Compound & Space group & Case & Theory & Remark & Result \\
\hline
a-P0.6Hf0.4O2.3 in contact with 4H-SiC & - & - & r2SCAN & a learned potential made the glass & insulator density 4.123 g/cm³; insulator's optical permittivity 2.572 \\
H7N2O12P3Zn4 (01-1) & P-1, triclinic & top layer H (out of H2O), then O, HO (out of H2O) and N & r2SCAN & - & outer atoms move out from slab middle (H) -1.26 Å \\
calcium gallate & P2_1/m, monoclinic & - & r2SCAN & - & net moment 0.00 μB per atom \\
CoSi2(110) [Fm-3m] deposited on AlP(110) [F-43m] & - & - & r2SCAN+rVV10 & - & shortest distance across 2.29 Å; interface dipole 0.37 eV \\
melt-quenched amorphous SiB0.124 (density 2.244 g/cm³) & - & - & r2SCAN+rVV10 & a learned potential made the glass; this method failed its lab check; its conductivities tend to be low & Allen-Feldman thermal conductivity (600 K) 0.823 W/(m K) \\
bismuth indate & R3c, rhombohedral & - & r2SCAN & - & density 8.509 g/cm³; mean distance to the nearest neighbour 2.159 Å; lattice constant a 5.865 Å; lattice constant c 14.62 Å; mean distance from the In site to its 6 nearest neighbours 2.191 Å \\
Bi2Ti4O11(100) [C2/c] deposited on RbO(011) [Immm] & - & - & r2SCAN+rVV10 & - & work of separation 0.493 J/m²; shortest distance across 2.14 Å; interface dipole 2.29 eV \\
CoFe3NiPd & P3m1, trigonal & - & WC & - & net moment 1.74 μB per atom \\